Computed values

We ran DFT (r2SCAN) on GdIrZn₄ (F4̄3m, no. 216) and found that its distance to the next valence band of its spin is 0.67 eV.
We ran DFT (r2SCAN) on NaRuF5 (C2/c) and found that its distance to the next valence band of its spin is 0.68 eV.
When Cd₂Cl₆V (R3̄, no. 148) is calculated with r2SCAN+U+rVV10, the distance to the next valence band of its spin is 0.01 eV.
When divanadium trioxide (P1̄, no. 2) is calculated with r2SCAN+U, the distance to the next valence band of its spin is 0.00 eV.